alpha-quartz germanium dioxide in No. 152, boron-on-germanium substitution by HSE06 → defect magnetic moment μ in the q = 0 state 1 Bohr magnetons, defect magnetic moment μ in the q = -1 state 0 Bohr magnetons
monoclinic HfO2 in P21/c, S on O's site by HSE06 (remark: the host may rearrange around S_O(+6); S_O(+6) may not be converged) → defect magnetic moment μ in the q = +6 state 0 Bohr magnetons
diamond (carbon), aluminum–sulfur complex (Al$_\text{C}$–S$_\text{C}$) by HSE06 → defect magnetic moment μ in the q = +1 state 0 Bohr magnetons, defect magnetic moment μ in the q = 0 state 1 Bohr magnetons, defect magnetic moment μ in the q = -1 state 0 Bohr magnetons
HZO in No. 7, aluminum–magnesium complex (Al$_\text{Hf}$–Mg$_\text{Hf}$), ordered alloy structure by HSE06 → defect magnetic moment μ in the q = -3 state 0 Bohr magnetons
zinc blende gallium arsenide in No. 216, nitrogen–oxygen complex (N$_\text{As}$–O$_\text{As}$) by HSE06 → defect magnetic moment μ in the q = +1 state 0 Bohr magnetons